crystal & space group & theory & remark & ionic contribution to the electro-optic coefficient r$_{23}$ [pm/V] & ionic contribution to the electro-optic coefficient r$_{13}$ [pm/V] & ionic contribution to the electro-optic coefficient r$_{42}$ [pm/V] & ionic contribution to the electro-optic coefficient r$_{33}$ [pm/V] & ionic contribution to the electro-optic coefficient r$_{51}$ [pm/V] \\
\hline
HORb & Cmc2$_{1}$, orthorhombic & r²SCAN & signs depend on the cell's orientation & 1.55 & 1.32 & 0.42 & 0.10 & -0.53 \\